DFT results

Task: estimate the SCAN result for CsTlHfF6 in P312.
Answer: formation energy from the elements -3.42 eV per atom

Task: estimate the revPBE result for CrP$_4$ in C2/c.
Answer: formation energy from the elements -0.26 eV per atom

Q: What does B3LYP give for GdIn$_3$ in Pm$\bar{3}$m?
A: The formation energy from the elements is -0.43 eV per atom.

Q: What does hybrid DFT (HSE06) give for Ca$_4$Ni in Pm$\bar{3}$m?
A: The formation energy from the elements is -0.01 eV per atom.

Task: estimate the optB88-vdW result for Sr$_2$Zn$_3$Ge in R$\bar{3}$m.
Answer: formation energy from the elements -0.36 eV per atom

Q: What does DFT (PBEsol) give for Ga$_2$AlPBi$_2$ in I$\bar{4}$m2?
A: The formation energy from the elements is 0.01 eV per atom.

Task: estimate the r²SCAN+rVV10 result for CuIn5Se4S4 in P-42m.
Answer: formation energy from the elements -0.66 eV per atom

Q: What does r²SCAN+rVV10 give for RbZnPuSe3 in Cmcm?
A: The formation energy from the elements is -1.50 eV per atom.